Computed values

Compound & Symmetry & Method & Result \\
\hline
Nb$_{2}$FeGa$_{3}$ & P6$_{3}$/mmc & r2SCAN & volume of the unit cell (Z = 2) 177.6 Å³ \\
Ba$_{6}$Ge$_{25}$ clathrate & - & AM05 & unit cell volume (Z = 4) 3069 Å³ \\
In$_{3}$Al$_{2}$Bi$_{2}$ & C2/m & LDA & cell volume V (14 atoms) 351.2 Å³; volume per atom 25.08 Å³ \\
GdV & C2/c & r2SCAN & cell volume V (Z = 80) 3830 Å³ \\
WMo & Cmm2 & r2SCAN & cell volume 253.4 Å³; number of atoms in the cell 16; volume per atom 15.84 Å³ \\
CoPt3 & Pm-3m & r2SCAN & volume of the conventional unit cell 58.00 Å³; number of formula units Z 1 \\
VSnS2Se2 & P3m1 & PBE+D3(BJ) & unit cell volume (Z = 1) 128.4 Å³ \\
InGa4AlN6 & P3m1 & mBEEF & unit-cell volume (Z = 1) 142.5 Å³ \\